{"formula": "AlB2-type TiB₂", "sg": "P6/mmm", "xc": "GGA-PBEsol", "entropy at 298.15 K [J/(mol K)]": 27.168, "experiment": "standard entropy = 28.49 J/(mol K) (AlB2 type, 298 K)"}